Computed values

compound & space group & case & method & remark & result & measured \\
\hline
rhombohedral BaAgAl₂ & No. 166 & - & r2SCAN & - & E_above_hull 62 meV per atom; E_coh per atom 3.26 eV/atom; DOS(E_F) 0.43 per eV per atom; unrenormalised electronic heat capacity coefficient 4.04 mJ/(mol K²); density ρ 4.59 g/cm³ & - \\
scheelite-type AgTcO4 & I41/a & - & r2SCAN & - & vibrational contribution to the entropy at 50 K 23.4 J/(mol K); vibrational contribution to the entropy at 100 K 60.0 J/(mol K); vibrational contribution to the entropy at 200 K 118.2 J/(mol K); vibrational contribution to the entropy at 298 K 160.8 J/(mol K); vibrational contribution to the entropy at 600 K 249.6 J/(mol K); vibrational contribution to the entropy at 1000 K 322.2 J/(mol K) & - \\
orthorhombic TbFe₆Ga₆ & No. 71 & - & r2SCAN & - & E_above_hull 0.0 meV per atom; DOS(E_F) 0.41 per eV per atom; unrenormalised electronic heat capacity coefficient 12.5 mJ/(mol K²); density ρ 8.19 g/cm³; total moment (4f moments not included) 13.11 μB per formula unit & - \\
melt-quenched amorphous germanium-sulfur (33.3 at.% Ge and 66.7 at.% S) & - & - & r²SCAN+rVV10 & a learned potential made the glass & S_vib(300 K) 3.67 k_B per atom; phonon zero-point energy 42.9 meV per atom & - \\
hexagonal CeNi₅ & No. 191 & - & r2SCAN & - & E_above_hull 0.0 meV per atom; E_coh per atom 4.84 eV/atom; DOS(E_F) 0.83 per eV per atom; unrenormalised electronic heat capacity coefficient 11.70 mJ/(mol K²); density ρ 8.96 g/cm³ & Sommerfeld coefficient = 40.02 mJ/(mol K²) (calorimetry), density = 8.75 g/cm³ (CaCu5 type, X-ray density from lattice constants) \\
Mo2O3F & Cmcm & - & r²SCAN+U & - & E_above_hull 42 meV per atom; DOS(E_F) 0.08 per eV per atom; unrenormalised electronic heat capacity coefficient 1.20 mJ/(mol K²); density ρ 5.85 g/cm³ & - \\
MgNiAl2 & Cmcm & - & PBEsol+DMFT & - & electronic specific heat coefficient C_el/T 3.436 mJ/(mol K²) & - \\
hexagonal MnCo₅ & No. 189 & - & r2SCAN & - & E_above_hull 160 meV per atom; E_coh per atom 4.39 eV/atom; DOS(E_F) 0.71 per eV per atom; unrenormalised electronic heat capacity coefficient 10.08 mJ/(mol K²); density ρ 8.60 g/cm³ & - \\
monoclinic Sr₂HgBiAs & No. 11 & - & r²SCAN+rVV10 & - & E_above_hull 39 meV per atom; E_coh per atom 2.97 eV/atom; DOS(E_F) 0.005 per eV per atom; unrenormalised electronic heat capacity coefficient 0.060 mJ/(mol K²); density ρ 6.59 g/cm³; formation energy with SOC -0.934 eV/atom & - \\
monoclinic Ca₃NiCu & No. 11 & - & r2SCAN & - & E_above_hull 57 meV per atom; E_coh per atom 3.00 eV/atom; DOS(E_F) 0.59 per eV per atom; unrenormalised electronic heat capacity coefficient 6.95 mJ/(mol K²); density ρ 3.13 g/cm³ & - \\
orthorhombic Ba₃Pd₂Ag₃ & No. 63 & - & r2SCAN & - & E_above_hull 30 meV per atom; E_coh per atom 3.27 eV/atom; DOS(E_F) 0.35 per eV per atom; unrenormalised electronic heat capacity coefficient 6.56 mJ/(mol K²); density ρ 6.59 g/cm³ & - \\
hexagonal CsBr & No. 194 & initialized in the P63/mmc phase & PET-OMAD-S (machine-learned potential) & - & softest optical mode frequency at q = 0 (negative if unstable) 44.12 cm⁻¹; α_V/3 (300 K) 46.18 ppm/K; in-plane (⊥ c) coefficient of linear thermal expansion at room temperature 58.78 ppm/K; linear thermal expansion coefficient parallel to the c axis at room temperature 20.99 ppm/K; Grüneisen parameter at room temperature 1.851; C_p at room temperature 53.34 J/(mol K) & CsBr (CsCl structure, Pm-3m): Grüneisen parameter = 1.956 (300 K); CsBr (Pm-3m): linear thermal expansion coefficient = 47.2 10⁻⁶/K (single crystal), linear thermal expansion coefficient = 47.9 10⁻⁶/K (293 to 323 K), linear thermal expansion coefficient = 46 10⁻⁶/K, heat capacity = 52.93 J/(mol K) (298 K) \\